Computed values

r2SCAN run on ordered HfIn0.5Al0.5 (P4/mmm, no. 123) finished: field gradient Vzz (Hf) = 13.5 ×10²¹ V/m², field gradient's asymmetry (Hf) = 0.18, quadrupole coupling size (Hf) = 1100 MHz, highest NQR line (Hf) = 235 MHz, field gradient Vzz (In) = -13.2 ×10²¹ V/m², field gradient's asymmetry (In) = 0.00
r2SCAN run on La3Ge2 (P4/mbm, no. 127) finished: field gradient Vzz (Ge) = 10.2 ×10²¹ V/m², field gradient's asymmetry (Ge) = 0.30, quadrupole coupling size (Ge) = 48.3 MHz, highest NQR line (Ge) = 7.99 MHz
r2SCAN run on Sr4MnN4 (Pnma) finished: field gradient Vzz (Mn) = -6.98 ×10²¹ V/m², field gradient's asymmetry (Mn) = 0.36, quadrupole coupling size (Mn) = 55.7 MHz, highest NQR line (Mn) = 16.3 MHz
r2SCAN run on Ca2Ru2O7 (Fd-3m) finished: field gradient Vzz (Ca) = -9.32 ×10²¹ V/m², field gradient's asymmetry (Ca) = 0.03, quadrupole coupling size (Ca) = 9.19 MHz, highest NQR line (Ca) = 1.97 MHz, field gradient Vzz (Ru) = 1.37 ×10²¹ V/m², field gradient's asymmetry (Ru) = 0.53
r2SCAN run on RbCoTiS3 (P21/m, no. 11) finished: field gradient Vzz (Rb) = -5.29 ×10²¹ V/m², field gradient's asymmetry (Rb) = 0.69, quadrupole coupling size (Rb) = 17.1 MHz, highest NQR line (Rb) = 9.18 MHz, field gradient Vzz (Co) = 2.25 ×10²¹ V/m², field gradient's asymmetry (Co) = 0.72
r2SCAN run on Ba12Rh2Au5 (C2/m) finished: field gradient Vzz (Rh) = 3.31 ×10²¹ V/m², field gradient's asymmetry (Rh) = 0.15
r2SCAN run on SrNiRhGa2 (I-4m2, no. 119) finished: field gradient Vzz (Sr) = -6.80 ×10²¹ V/m², field gradient's asymmetry (Sr) = 0.00, quadrupole coupling size (Sr) = 50.2 MHz, highest NQR line (Sr) = 8.36 MHz, field gradient Vzz (Ni) = -1.04 ×10²¹ V/m², field gradient's asymmetry (Ni) = 0.00
r2SCAN+rVV10 run on TiS2 (P63mc) finished: field gradient Vzz (Ti) = -1.72 ×10²¹ V/m², field gradient's asymmetry (Ti) = 0.00, quadrupole coupling size (Ti) = 10.3 MHz, highest NQR line (Ti) = 2.20 MHz
r2SCAN run on MgCu4Bi (F-43m) finished: field gradient Vzz (Mg) = 0.00 ×10²¹ V/m², field gradient Vzz (Cu) = -6.83 ×10²¹ V/m², field gradient's asymmetry (Cu) = 0.00, quadrupole coupling size (Cu) = 36.3 MHz, highest NQR line (Cu) = 18.2 MHz, field gradient Vzz (Bi) = 0.00 ×10²¹ V/m²
r2SCAN+U run on CoTa3(PO4)6 (P1, no. 1) finished: field gradient Vzz (Co) = 21.6 ×10²¹ V/m², field gradient's asymmetry (Co) = 0.15, quadrupole coupling size (Co) = 219 MHz, highest NQR line (Co) = 46.8 MHz
r2SCAN run on Mg3Zn4Ga2 (C2/m, no. 12) finished: field gradient Vzz (Ga) = 6.50 ×10²¹ V/m², field gradient's asymmetry (Ga) = 0.11, quadrupole coupling size (Ga) = 26.9 MHz, highest NQR line (Ga) = 13.5 MHz
r2SCAN+rVV10 run on C16H20Fe4MoN4O20 (I-42m) finished: field gradient Vzz (Mo) = -3.72 ×10²¹ V/m², field gradient's asymmetry (Mo) = 0.45, quadrupole coupling size (Mo) = 1.98 MHz, highest NQR line (Mo) = 0.572 MHz
r2SCAN run on Ba2Au2In (P4/mbm, no. 127) finished: field gradient Vzz (Ba) = -4.41 ×10²¹ V/m², quadrupole coupling size (Ba) = 25.2 MHz, highest NQR line (Ba) = 12.6 MHz, field gradient Vzz (In) = 1.91 ×10²¹ V/m², field gradient's asymmetry (In) = 0.00
r2SCAN run on V12ZnGa3 (Pmmm, no. 47) finished: field gradient Vzz (Zn) = -0.18 ×10²¹ V/m², field gradient's asymmetry (Zn) = 0.64, quadrupole coupling size (Zn) = 0.517 MHz, highest NQR line (Zn) = 0.145 MHz
r2SCAN run on MoPt2Ge2Si (Pmc21) finished: field gradient Vzz (Mo) = -4.07 ×10²¹ V/m², field gradient's asymmetry (Mo) = 0.49, quadrupole coupling size (Mo) = 2.17 MHz, highest NQR line (Mo) = 0.623 MHz, field gradient Vzz (Si) = 3.36 ×10²¹ V/m², field gradient's asymmetry (Si) = 0.78
r2SCAN run on Zn2Ga3Al4 (C2/m, no. 12) finished: field gradient Vzz (Zn) = -0.71 ×10²¹ V/m², field gradient's asymmetry (Zn) = 0.80, quadrupole coupling size (Zn) = 2.10 MHz, highest NQR line (Zn) = 0.575 MHz
r2SCAN run on U3Rh3Sb4 (I-43d, no. 220) finished: field gradient Vzz (Rh) = 1.77 ×10²¹ V/m², field gradient's asymmetry (Rh) = 0.95, field gradient Vzz (Sb) = -3.74 ×10²¹ V/m², field gradient's asymmetry (Sb) = 0.16, quadrupole coupling size (Sb) = 49.1 MHz, highest NQR line (Sb) = 14.6 MHz
r2SCAN+rVV10 run on FrCu2IBr2 (P21/m) finished: field gradient Vzz (Fr) = -5.36 ×10²¹ V/m², field gradient's asymmetry (Fr) = 0.98, field gradient Vzz (Cu) = -2.09 ×10²¹ V/m², field gradient's asymmetry (Cu) = 0.69, quadrupole coupling size (Cu) = 11.1 MHz, highest NQR line (Cu) = 5.99 MHz
r2SCAN run on BaRhSn2 (Cmcm) finished: field gradient Vzz (Sn) = 8.69 ×10²¹ V/m², field gradient's asymmetry (Sn) = 0.43
r2SCAN+U run on Na2SrVO(PO4)2 (Pnma, no. 62) finished: field gradient Vzz (Na) = -1.18 ×10²¹ V/m², field gradient's asymmetry (Na) = 0.59, quadrupole coupling size (Na) = 2.97 MHz, highest NQR line (Na) = 1.57 MHz, field gradient Vzz (Sr) = -6.86 ×10²¹ V/m², field gradient's asymmetry (Sr) = 0.46
r2SCAN run on Sr2ZnMoO6 (C2/m, no. 12) finished: field gradient Vzz (Sr) = -2.79 ×10²¹ V/m², field gradient's asymmetry (Sr) = 0.54, quadrupole coupling size (Sr) = 20.6 MHz, highest NQR line (Sr) = 3.34 MHz, field gradient Vzz (Zn) = 0.46 ×10²¹ V/m², field gradient's asymmetry (Zn) = 0.43
r2SCAN+rVV10 run on C38H38O2 (P-1) finished: field gradient Vzz (O) = 17.1 ×10²¹ V/m², field gradient's asymmetry (O) = 0.66, quadrupole coupling size (O) = 10.6 MHz, highest NQR line (O) = 2.96 MHz
r2SCAN run on BaIr2SnSb (P21/m, no. 11) finished: field gradient Vzz (Sb) = 9.00 ×10²¹ V/m², field gradient's asymmetry (Sb) = 0.28, quadrupole coupling size (Sb) = 118 MHz, highest NQR line (Sb) = 34.9 MHz
r2SCAN+rVV10 run on KPbInCl4 (I4mm, no. 107) finished: field gradient Vzz (K) = -1.00 ×10²¹ V/m², field gradient's asymmetry (K) = 0.00, quadrupole coupling size (K) = 1.46 MHz, highest NQR line (K) = 0.729 MHz, field gradient Vzz (Pb) = 1.24 ×10²¹ V/m², field gradient's asymmetry (Pb) = 0.00